r²SCAN with HSE06 band edges predicts that a film of HfGe2 on ZnO(0001) (remark: this method failed its lab check) has an electron barrier of -0.75 eV and a hole barrier of 3.25 eV.
r²SCAN+U predicts that Cs2KVOF5 (I4mm, no. 107) has a magnetisation of 0.064 T.
r²SCAN+rVV10 predicts that C2H8Li2N10O3 (P-1, no. 2) has a nearest neighbours (O–H) of 0.97 Å, a nearest neighbours (N–H) of 1.02 Å, a nearest neighbours (N–N) of 1.30 Å, a nearest neighbours (C–N) of 1.33 Å and a nearest neighbours (Li–O) of 1.90 Å.
r2SCAN predicts that Ca2Rh3Si5 (C2/c, no. 15) has a colour CIELAB (L*) of 73, a colour CIELAB (a*) of 1, a colour CIELAB (b*) of 5 and a colour CIELAB (C*) of 5.
r²SCAN+rVV10 gives TiNbSe4 (C2/m) a mean Bader basin volume (Ti) of 9.6 Å³, a mean Bader basin volume (Nb) of 13.3 Å³ and a mean Bader basin volume (Se) of 27.3 Å³.
r²SCAN+U predicts that K2NiF4-type Sr2CoO4 has a shear modulus of 64.9 GPa, a Young's modulus of 165 GPa, a Poisson ratio of 0.27, a density of 5.38 g/cm³, a hydrostatic bulk modulus of 118 GPa and a universal anisotropy index of 0.08.
GLLB-SC predicts that W2Mo2SeTe7 (P3m1, no. 156) (under uniaxial strain of -1% in the [1-100] direction) (remark: doubtful) has a hole mass (harmonic mean over directions) of 1.841 m_e.
r2SCAN predicts that Y4PdAg2Ga (R-3m, no. 166) has an electrons per atom (filled shells, Ga 4s) of 1.2, a band centre from the Fermi level (filled shells, Ga 4s) of -6.34 eV, an electrons per atom (filled shells, Ga 4p) of 2.6 and a band centre from the Fermi level (filled shells, Ga 4p) of -1.90 eV.
HSE06 predicts that Cr on Ti's site in Ba2Ti4O9F2 (C2/m) (site 4i at 0.17 0 0.23) has a transition level above valence band (+2/+1) of 0.80 eV, a transition level below conduction band (+2/+1) of 3.31 eV, a transition level above valence band (+1/0) of 1.58 eV, a transition level below conduction band (+1/0) of 2.54 eV, a transition level above valence band (0/-1) of 1.96 eV and a transition level below conduction band (0/-1) of 2.15 eV.
r²SCAN and r²SCAN+rVV10 gives In5P3S3 (Pmm2, no. 25) an electronic permittivity of 7.22, an ionic permittivity of 4.41, a refractive index of 2.69, a birefringence of 0.052, a reflectance below the gap of 0.209 and an electronic polarisability of 46.5 Å³ per formula unit.
r²SCAN+rVV10 predicts that NaSc2I6 (P-31c, no. 163) has a mean Bader basin volume (Na) of 9.9 Å³, a mean Bader basin volume (Sc) of 12.0 Å³ and a mean Bader basin volume (I) of 49.0 Å³.
r²SCAN+rVV10 shifted to the HSE06 gap predicts that FrCu2ICl2 (P2_1/m, no. 11) has a refractive index at 589 nm (at 48° from a) of 1.96, a refractive index at 589 nm (along b) of 2.00 and a refractive index at 589 nm (at 28° from c) of 2.02.
r²SCAN shifted to the HSE06 gap gives Ca7TiN6 (Ibam) a refractive index at 589 nm (along a) of 2.56, a refractive index at 589 nm (along b) of 2.54 and a refractive index at 589 nm (along c) of 2.48.
r²SCAN+rVV10 with HSE06 band edges predicts that the Bi self-interstitial (Bi_i) in Ca2Bi2Se5 (P-3m1, no. 164) (in the growth limit that most favours this defect) (remark: further charges may be stable) has a formation energy with Fermi level in mid gap of 0.59 eV.
r2SCAN gives Pr2Al3Ge4 (Cmce) a plasma frequency of 3.47 eV, a rms Fermi velocity of 6.29 ×10⁵ m/s, a resistivity times mean free path of 29.0 ×10⁻¹⁶ Ω m², a lowest plasma frequency of 2.13 eV, a highest plasma frequency of 4.81 eV and a resistivity times mean free path along best axis of 18.8 ×10⁻¹⁶ Ω m².
r²SCAN+rVV10 predicts that ZrTeS (P6_3mc, no. 186) has an interband onset of 0.47 eV, a sunlight absorbed by an opaque piece of 59 %, a daylight through a 10 nm film of 51 %, a width of hyperbolic range of 0.00 eV and a mean interband ε2 from 800 to 2500 nm of 10.
Experiment gives YCu (Pm-3m) a band gap of 0 eV (B2 (CsCl type), a metal, no gap). r2SCAN predicts that B2 YCu has a computed band gap of 0.00 eV.
r2SCAN gives Ca3In2O6 (Pmc21) an energy above hull of 30 meV/atom, a cohesive energy of 5.14 eV/atom and a density of 5.08 g/cm³.
HSE06 gives MnCo4Al2Cd (Pmmm, no. 47) (remark: doubtful: the cell isn't fully relaxed) a computed band gap of 0.00 eV.
r2SCAN predicts that TlPd2F5 (Imma) has an electron density of states mass of 1.8 m_e, an effective density of conduction states at 300 K of 6e+19 per cm³, a distance to the next conduction band of its spin of 0.14 eV, a hole mass of 1.3 m_e, a hole density of states mass of 3.7 m_e and an effective density of valence states at 300 K of 1.8e+20 per cm³.
HSE06 with spin-orbit coupling where it matters, at 300 K gives zinc-blende gallium mononitride a density-of-states mass of the holes in HSE06 of 2.42 mₑ.
r2SCAN gives MgZn3Se2Te2 (Cmm2, no. 35) a hole mass (harmonic mean over directions) of 0.308 m_e and a median energy of the optical transitions of 5.416 eV.
In experiments on V3O5 (phase not stated), the bulk modulus is 269 GPa (single crystal, isothermal, linear P-V fit to 5.5 GPa, static compression). r²SCAN+U gives V3O5 (trivanadium pentoxide) (P-1, no. 2) a computed gap slope with log volume of 2.45 eV, a computed least direct gap slope with log volume of 2.70 eV, a log moment slope with log volume of 0.22 and a hydrostatic bulk modulus of 211 GPa.
PBEsol gives Zr2Al3Ni (R-3m, no. 166) (constrained to the Zr2Fe3Ni lattice) a density of states within about 0.2 eV of the Fermi level of 0.898 states/eV per atom.
r2SCAN predicts that Mg8VO9 (P-31m, no. 162) has a magnetic moment of 0.00 μB per atom.
r2SCAN predicts that Cs5Tl9 (P-62m) has a formation energy of -0.20 eV per atom.
r²SCAN+rVV10 with HSE06 band edges predicts that a MgO(100) [Fm-3m]/BaZnO2(01-12) [P3_121] stack has a valence offset (film less substrate) of -0.383 eV and a conduction offset (film less substrate) of 2.33 eV.
r2SCAN predicts that Nd3SbSe2 (Immm) has a formation energy of -1.89 eV per atom.
r2SCAN predicts that Ga2Al2Sn (P4/mbm, no. 127) has a states at Fermi level with spin-orbit coupling of 0.40 per eV per atom.
TPSS predicts that Hf2TiSb (P4/mmm, no. 123) has a density of states within about 0.2 eV of the Fermi level of 1.166 states/eV per atom, a mean Fermi velocity of 2.430 10⁵ m/s, a spin polarisation near the Fermi level of -21.11 % and a largest spin moment on one atom of 0.331 μB.
r2SCAN gives NaPaTiO5 (C2/c, no. 15) a computed least direct gap of 3.84 eV and a computed band gap with spin-orbit coupling of 3.53 eV.
r²SCAN+U gives U(PO4)(OH) (Cmce, no. 64) a hole mass (along b) of 39 m_e.